Computed values

Formula  Symmetry  Theory  Remark  Result
CaInAs  P4/nmm  PET-OMAD-S (machine-learned potential)  -  volume of the unit cell 158.6 Å³; number of formula units Z 2
NaTlFe₂Te₄  C2  DFT-r2SCAN  doubtful: it relaxed to a cell whose proportions differ from the given one's by over 8%  volume of the unit cell 511.1 Å³; number of formula units Z 2
W3Ir  Pm-3n  LAK  -  volume of the unit cell 128.1 Å³; number of atoms in the cell 8
Ca₂Pd₂InSn₃  Cm  PET-OMat-S (machine-learned potential)  -  volume of the unit cell 378.0 Å³; number of formula units Z 2; volume per atom 23.63 Å³
Mg₄TeSe₃  R3̄m  r2SCAN+rVV10  -  volume of the unit cell (hexagonal axes) 520.3 Å³; number of formula units Z 3
Na₂MgZnSTe₂  Cm  DFT-PBEsol  -  volume of the unit cell 370.8 Å³; number of atoms in the cell 14
ZrSnC₂  P3m1  DFT-r2SCAN  -  volume of the unit cell 65.11 Å³; number of atoms in the cell 4
NbIr3  Pm-3m  PET-MAD-S 1.6 (machine-learned potential)  -  volume of the unit cell (4 atoms) 59.35 Å³; volume per atom 14.84 Å³
Zr₄Sb₃  I4̄3d  r2SCAN+rVV10  -  volume of the unit cell (Z = 4) 638.7 Å³
CsLaSn2O6  P4/mmm  DFT-PBEsol  -  volume of the unit cell (10 atoms) 138.8 Å³; volume per atom 13.88 Å³
GeBiTe₃  P3̄1m  rev-vdW-DF2  -  volume of the unit cell (10 atoms) 339.9 Å³; volume per atom 33.99 Å³
ordered Ge₀.₁Si₀.₉  Imm2  DFT-PBEsol  -  volume of the unit cell 406.0 Å³; number of atoms in the cell 20
AlCu  P4/mmm  PET-OMAD-S (machine-learned potential)  -  volume of the unit cell (2 atoms) 25.97 Å³
Cd₂BeSeTe₂  Imm2  r2SCAN+D4+SOC  -  volume of the unit cell (Z = 2) 338.2 Å³
Ag₃PtCu₂Al₁₀  Amm2  DFT-r2SCAN  -  volume of the unit cell 490.5 Å³; number of atoms in the cell 32
Sr₂Cu₂SnSe₅  C2/m  PET-OMat-S (machine-learned potential)  -  volume of the unit cell (Z = 2) 484.6 Å³